compound & symmetry & system & method & result & measured \\
\hline
monoclinic Zr$_4$Pd$_3$Au & Pm & - & r²SCAN & bulk elastic modulus 144 GPa & - \\
cubic HfPdAuZn & F$\bar{4}$3m & - & r²SCAN & small-sphere absorption in water over the 400–700 nm range 26 μm²/μm³; small-sphere absorption in water over the 700–1350 nm range 4.2 μm²/μm³ & - \\
orthorhombic ScCuSi & Pnma & - & r²SCAN & D$_{calc}$ 4.87 g/cc; signed distance to the hull of all other phases (positive above) -42 meV atom⁻¹; crystal binding energy relative to isolated atoms 4.89 eV atom⁻¹; DOS at E$_F$ 0.30 per eV per atom & density 4.81 g/cm³ (TiNiSi type, X-ray density, X-ray diffraction) \\
U3HfSb5 & P63/mcm & - & r2SCAN+rVV10 & electric field gradient V$_{zz}$ at Hf -18.7 ×10²¹ V/m²; quadrupole asymmetry parameter for hafnium 0.01; magnitude of C$_Q$(Hf) 1520 MHz; maximum hafnium nuclear quadrupole resonance (NQR) frequency 326 MHz & - \\
La3Ga2Si3 & Cmcm & - & r²SCAN & g(E$_F$) 0.45 per eV per atom & - \\
rhombohedral Y$_3$Rh$_8$Zn & R3m & - & r²SCAN & ε$_2$^inter(3 eV) 13; ε$_2$^inter(5 eV) 7.8 & - \\
rhombohedral K$_2$Sm$_2$IrO$_7$ & R$\bar{3}$c & temperature: 600 K & r²SCAN & phononic part of the thermal conductivity for heat flow along the crystallographic a axis 1.4 W/(m K); phonon thermal conductivity along b 1.4 W/(m K); phonon thermal conductivity parallel to c 1.9 W/(m K) & - \\
tetragonal CaMnSi & P4/nmm & - & r2SCAN+rVV10 & shear modulus μ 46.3 GPa; E 110 GPa; Poisson ratio (ν) 0.19; D$_{calc}$ 3.32 g/cc; K 59.9 GPa; universal elastic anisotropy (A$_U$) 0.31 & - \\
orthorhombic Ca$_2$MgZn$_2$ & Immm & - & r²SCAN & maximum ρλ over the transport axes 21.2 ×10⁻¹⁶ Ω m² & - \\
Li3Y3USe8 & R-3m & - & r2SCAN+rVV10 & magnitude of the U spin magnetic moment with spin-orbit coupling 1.84 μ_B & - \\
tetragonal YTi$_2$Nb & P4/mmm & - & r²SCAN & electron occupation of the 4d subshell per yttrium atom 2.3; centroid of the occupied Y 4d PDOS (E$_F$ = 0) -1.12 eV; electron occupation of the 3d subshell per titanium atom 2.8; centroid of the occupied Ti 3d PDOS (E$_F$ = 0) -1.03 eV; electron occupation of the 4d subshell per niobium atom 4.5; centroid of the occupied Nb 4d PDOS (E$_F$ = 0) -1.41 eV & - \\
rhombohedral Sr$_2$RhPt$_3$ & R$\bar{3}$m & - & r²SCAN & electron occupation of the 4d subshell per rhodium atom 8.6; centroid of the occupied Rh 4d PDOS (E$_F$ = 0) -1.90 eV; electron occupation of the 5d subshell per platinum atom 9.2; centroid of the occupied Pt 5d PDOS (E$_F$ = 0) -3.22 eV & - \\